Calculated properties

Compound; Symmetry; Theory; Remark; Result
orthorhombic cadmium silicon phosphide; #33; r2SCAN; -; "unit cell volume 340.3 Å³; number of atoms in the cell 16; volume per atom 21.27 Å³"
orthorhombic PdRb2Te2; #71; PBE; -; volume of the unit cell (10 atoms) 371.3 Å³
tetragonal BaAgSF; #129; r2SCAN; -; cell volume (Z = 2) 168.8 Å³
W2Rh3Zn; P4/mmm; PBEsol; -; volume of the conventional unit cell (Z = 1) 84.24 Å³
monoclinic MnCa5O6; #12; r2SCANh; -; "unit cell volume 316.8 Å³; number of formula units Z 2; volume per atom 13.20 Å³"
orthorhombic barium germanate; -; MACE-MPA-0 (machine-learned potential); -; "cell volume 355.8 Å³; number of formula units Z 4; volume per atom 17.79 Å³"
RbLa2I5; I4/mcm; HSE06+D3; -; "unit-cell volume (32 atoms) 1143 Å³; volume per atom 35.71 Å³"
monoclinic bismuth niobate; #5; SCAN; -; "conventional cell volume 729.0 Å³; number of atoms in the cell 36; volume per atom 20.25 Å³"
monoclinic PbCdSr2S4; #10; r2SCAN; -; conventional cell volume (8 atoms) 204.5 Å³
trigonal Pt2NbS2Se4; #156; LDA; doubtful: it relaxed to a cell whose proportions differ from the given one's by over 8%; "unit cell volume 173.6 Å³; number of formula units Z 1"
Ge3Sn; C2/m; LDA; -; volume of the unit cell (16 atoms) 391.7 Å³
cubic KCsSiF6; #216; LDA; -; "conventional cell volume 580.6 Å³; number of formula units Z 4"
cubic TaGe; #225; WC; -; "unit-cell volume 141.6 Å³; number of formula units Z 4"
orthorhombic Al4GaSbAs4; #44; GFN1-xTB (tight binding); -; cell volume V (20 atoms) 457.1 Å³
cubic Si12B4C15; #217; HSE06; -; volume of the unit cell (62 atoms) 619.4 Å³
monoclinic GaInSeTe; #6; LDA; -; "unit cell volume 230.0 Å³; number of formula units Z 2; volume per atom 28.75 Å³"
CoNiAs; P-62m; PET-OMat-S (machine-learned potential); -; "unit cell volume 109.6 Å³; number of formula units Z 3"
tetragonal Ni2RhSc; #123; HSE06; doubtful: it relaxed to a cell whose proportions differ from the given one's by over 8%; "volume of the conventional unit cell 55.43 Å³; number of atoms in the cell 4; volume per atom 13.86 Å³"
hexagonal SnEuSi3O9; #188; r2SCAN; -; "unit cell volume 374.4 Å³; number of atoms in the cell 28; volume per atom 13.37 Å³"
trigonal ZnCdTe2; #156; PBEsol; -; "unit cell volume 124.3 Å³; number of atoms in the cell 4"
tetragonal Al2Co3Nb; #123; MACE-MPA-0 (machine-learned potential); -; "volume of the unit cell 75.53 Å³; number of formula units Z 1"
simple cubic arsenic; -; LDA; -; "unit cell volume (1 atom) 19.23 Å³; volume per atom 19.23 Å³"
orthorhombic CuMg2Ba; #63; r2SCAN; -; unit cell volume (16 atoms) 440.2 Å³
Na2Sn(C2O4)2; C2/c; r2SCAN; -; conventional cell volume (60 atoms) 753.0 Å³